Simulation summary

Crystal & Space group & System & Method & Result & experimental value \\
\hline
lead orthostannate (Pb$_{2}$SnO$_{4}$) & P4$_{2}$/mbc, tetragonal & - & HSE06 & calculated band gap 3.23 eV & - \\
Cs$_{3}$Cd$_{2}$GeBr$_{9}$ & P$\bar{3}$m1, trigonal & - & r2SCAN+rVV10 & formation energy -1.40 eV/atom & - \\
vacancy-ordered double perovskite rubidium hexabromotitanate(IV) & - & (110) facet, outermost layer 2 Br, subsurface Rb$_{2}$TiBr$_{2}$ & r2SCAN+rVV10 & tensile surface stress averaged over directions 0.0 N/m & - \\
4H-tin(IV) sulfide & - & -2% axial strain in the [11$\bar{2}$0] direction & r2SCAN+D3(BJ) & onset of strong absorption (10 per μm) 2.857 eV; reflectance at 589 nm 25.26 %; refractive index at 589 nm 3.021; extinction coefficient at 589 nm 0.022; refractive index at 193 nm 2.560; extinction coefficient at 193 nm 2.409 & unstrained SnS2 (P-3m1): refractive index = 2.85 (at 589 nm, middle principal value) \\